DFT results

Within r²SCAN+rVV10, tetragonal BaAu2O4 (112) with a hexagonal MgB2 (10-10) overlayer is found to have a shortest interatomic distance across the interface of 1.39 angstrom.

Within r²SCAN+rVV10, rhombohedral Bi2Te3 (0001) with a hexagonal Sc5Ge3 (0001) overlayer is found to have a shortest interatomic distance across the interface of 2.84 angstrom and a dipole-induced potential shift at the interface of -1.77 eV.

Within r²SCAN+rVV10, tetragonal XeIF7 (112) with a cuprite Cu2O (110) overlayer is found to have a shortest interatomic distance across the interface of 1.88 angstrom.

InSe (0001) [P-6m2] with a hexagonal C (0001) overlayer was studied in r²SCAN+rVV10, where its shortest interatomic distance across the interface equals 3.50 angstrom and its dipole-induced potential shift at the interface equals -0.31 eV.

rhombohedral ZnPtF6 (01-12) with a tetragonal Nb5Si3 (101) overlayer was studied in r²SCAN+rVV10, where its shortest interatomic distance across the interface equals 2.03 angstrom and its dipole-induced potential shift at the interface equals -2.99 eV.

antifluorite Li2O (111) with a tetragonal Pt3Ge (101) overlayer was studied in r²SCAN+rVV10, where its shortest interatomic distance across the interface equals 1.95 angstrom and its dipole-induced potential shift at the interface equals 3.38 eV.

rock-salt NaH (100) with a cubic TiN (100) overlayer was studied in r²SCAN+rVV10, where its shortest interatomic distance across the interface equals 2.14 angstrom and its dipole-induced potential shift at the interface equals 1.48 eV.

Within r²SCAN+rVV10, monoclinic Ba3As14 (010) with a fcc Au (110) overlayer is found to have a shortest interatomic distance across the interface of 2.51 angstrom and a dipole-induced potential shift at the interface of 0.46 eV.

tetragonal CaHCl (001) with a fcc Au (111) overlayer was studied in r²SCAN+rVV10, where its shortest interatomic distance across the interface equals 3.11 angstrom and its dipole-induced potential shift at the interface equals 0.722 eV.

Within r²SCAN+rVV10, P63/mmc Zn(0001) on P63/mmc Na3Sb(0001) is found to have a shortest interatomic distance across the interface of 2.87 angstrom and a dipole-induced potential shift at the interface of 1.94 eV.

Within r²SCAN+rVV10, P4/mbm Nb3B2(110) on I-42m Ag2ZnSnS4(103) is found to have a shortest interatomic distance across the interface of 2.37 angstrom and a dipole-induced potential shift at the interface of -0.79 eV.

hexagonal InN (10-10) with an orthorhombic PtSi (011) overlayer was studied in r²SCAN+rVV10, where its shortest interatomic distance across the interface equals 1.74 angstrom and its dipole-induced potential shift at the interface equals 0.60 eV.

Within r²SCAN+rVV10, P63/mmc NiSb(10-10) on Pnma BaCu2Se2(001) is found to have a shortest interatomic distance across the interface of 2.41 angstrom.

monoclinic NbAs2 (001) with a fluorite-type NiSi2 (111) overlayer, fit 3 was studied in r²SCAN+rVV10, where its shortest interatomic distance across the interface equals 2.44 angstrom and its Φ(NiSi2) − Φ(NbAs2) equals 0.715 eV.

Within r²SCAN+rVV10, hexagonal MgTe (10-10) with a hexagonal MnSb (10-11) overlayer is found to have a shortest interatomic distance across the interface of 2.64 angstrom and a dipole-induced potential shift at the interface of -1.06 eV.

hexagonal AlN (0001)A with a tetragonal MoSi2 (101) overlayer, fit 2 was studied in r²SCAN+rVV10, where its shortest interatomic distance across the interface equals 1.84 angstrom.